Calculated properties

tetragonal ordered Sn$_{0.25}$Ge$_{0.5}$Si$_{0.25}$ in I$\bar{4}$2d, tetragonal, temp. 300 K by r2SCAN → lattice thermal conductivity along the a axis within a single 100 nm grain 9.4 W m-1 K-1, b-axis lattice thermal conductivity of a single 100 nm grain 9.4 W m-1 K-1, lattice contribution to the thermal conductivity along c within one grain of size 100 nm 7.2 W m-1 K-1
monoclinic NiMn$_4$O$_8$ in C2/m, monoclinic, temp. 600 K by r2SCAN+U → lattice thermal conductivity along the a axis within a single 100 nm grain 2.2 W m-1 K-1, b-axis lattice thermal conductivity of a single 100 nm grain 9.4 W m-1 K-1, lattice contribution to the thermal conductivity along c within one grain of size 100 nm 3.2 W m-1 K-1
tetragonal zirconium monosulfide in P4/nmm, tetragonal, temp. 600 K by r2SCAN (remark: metallic, and in good metals electrons carry most of the heat; the lattice part leaves out scattering by electrons, so may be too high) → lattice thermal conductivity along the a axis within a single 100 nm grain 3.0 W m-1 K-1, b-axis lattice thermal conductivity of a single 100 nm grain 3.0 W m-1 K-1, lattice contribution to the thermal conductivity along c within one grain of size 100 nm 0.79 W m-1 K-1
trigonal Cr$_2$UO$_6$ in P$\bar{3}$1m, trigonal, temp. 600 K by r2SCAN+U → lattice thermal conductivity along the a axis within a single 100 nm grain 7.4 W m-1 K-1, b-axis lattice thermal conductivity of a single 100 nm grain 7.4 W m-1 K-1, lattice contribution to the thermal conductivity along c within one grain of size 100 nm 7.7 W m-1 K-1
rhombohedral ordered Ba$_{0.5}$Sr$_{0.5}$S in R$\bar{3}$m, rhombohedral, temp. 300 K by r2SCAN+rVV10 → lattice thermal conductivity along the a axis within a single 100 nm grain 3.8 W m-1 K-1, b-axis lattice thermal conductivity of a single 100 nm grain 3.8 W m-1 K-1, lattice contribution to the thermal conductivity along c within one grain of size 100 nm 3.3 W m-1 K-1
orthorhombic CaAl$_2$Se$_4$ in Cccm, orthorhombic, temp. 300 K by r2SCAN+rVV10 → lattice thermal conductivity along the a axis within a single 100 nm grain 3.0 W m-1 K-1, b-axis lattice thermal conductivity of a single 100 nm grain 1.2 W m-1 K-1, lattice contribution to the thermal conductivity along c within one grain of size 100 nm 1.2 W m-1 K-1
tetragonal MgMn(SeO$_4$)$_2$ in I$\bar{4}$m2, tetragonal, temp. 300 K by r2SCAN+U → lattice thermal conductivity along the a axis within a single 100 nm grain 1.9 W m-1 K-1, b-axis lattice thermal conductivity of a single 100 nm grain 1.9 W m-1 K-1, lattice contribution to the thermal conductivity along c within one grain of size 100 nm 1.8 W m-1 K-1
β-lanthanum pentaborate, temp. 300 K by r2SCAN → lattice thermal conductivity along the a axis within a single 100 nm grain 3.5 W m-1 K-1, b-axis lattice thermal conductivity of a single 100 nm grain 2.0 W m-1 K-1, lattice contribution to the thermal conductivity along c within one grain of size 100 nm 2.9 W m-1 K-1
trigonal ZnSiTeO$_6$ in P$\bar{3}$1c, trigonal, temp. 300 K by r2SCAN → lattice thermal conductivity along the a axis within a single 100 nm grain 6.4 W m-1 K-1, b-axis lattice thermal conductivity of a single 100 nm grain 6.4 W m-1 K-1, lattice contribution to the thermal conductivity along c within one grain of size 100 nm 3.7 W m-1 K-1
Y2VO4(PO4) in I-4m2, at 300 K by r2SCAN → lattice thermal conductivity along the a axis within a single 100 nm grain 5.4 W m-1 K-1, b-axis lattice thermal conductivity of a single 100 nm grain 5.4 W m-1 K-1, lattice contribution to the thermal conductivity along c within one grain of size 100 nm 7.8 W m-1 K-1
orthorhombic CaAgAsO$_4$ in Cmcm, orthorhombic, temp. 300 K by r2SCAN → lattice thermal conductivity along the a axis within a single 100 nm grain 2.0 W m-1 K-1, b-axis lattice thermal conductivity of a single 100 nm grain 1.7 W m-1 K-1, lattice contribution to the thermal conductivity along c within one grain of size 100 nm 3.8 W m-1 K-1
orthorhombic EuIBr in Pnma, orthorhombic, temp. 600 K by r2SCAN+rVV10 → lattice thermal conductivity along the a axis within a single 100 nm grain 0.45 W m-1 K-1, b-axis lattice thermal conductivity of a single 100 nm grain 0.44 W m-1 K-1, lattice contribution to the thermal conductivity along c within one grain of size 100 nm 0.42 W m-1 K-1